First-principles data

Compound & Symmetry & Method & Result \\
\hline
LiIn2Ga4 & Fmmm & r2SCAN meta-GGA & total magnetic moment per formula unit 0.00 μB \\
Fe₃MoSr₄O₁₂ & P4/mmm, No. 123 & GGA-PBE & total spin moment per formula unit 10.37 μB \\